DFT results

Formula & Space group & Theory & Bulk modulus B [GPa] \\
\hline
Na1 O6 Rh1 Sr3 & R-3c & r²SCAN & 103 \\